Computed values

Q: What does r2SCAN+U give for Zn<sub>2</sub>FeScO<sub>5</sub> in Pmc2<sub>1</sub>?
A: The largest atomic magnetic moment is 3.80 Bohr magnetons, the volume magnetization μ<sub>0M</sub> is 0.00 T and the energy of the lowest non-ferromagnetic order relative to the ferromagnetic state is -168.1 meV per magnetic atom.

Task: estimate the r2SCAN result for Co<sub>2</sub>MnSi in Imm2.
Answer: largest atomic magnetic moment 3.17 Bohr magnetons, volume magnetization μ<sub>0M</sub> 1.56 T, magnitude of the spin polarization at the Fermi level 31 % and energy of the lowest non-ferromagnetic order relative to the ferromagnetic state 33 meV per magnetic atom
As measured, Co2MnSi (L21, Fm-3m) has an ordered moment of 3.6 μB (for Mn). As measured, Co2MnSi (full Heusler, Fm-3m) has a saturation magnetisation of 1.27 T.

Q: What does r2SCAN give for palladium(II) oxide in Fm-3m?
A: The largest atomic magnetic moment is 0.98 Bohr magnetons, the volume magnetization μ<sub>0M</sub> is 0.00 T and the energy of the lowest non-ferromagnetic order relative to the ferromagnetic state is -152.6 meV per magnetic atom.

Task: estimate the r2SCAN result for AlV<sub>2</sub>O<sub>4</sub> in Fd-3m.
Answer: largest atomic magnetic moment 1.77 Bohr magnetons, volume magnetization μ<sub>0M</sub> 0.00 T, magnitude of the spin polarization at the Fermi level 0.00 % and energy of the lowest non-ferromagnetic order relative to the ferromagnetic state -219 meV per magnetic atom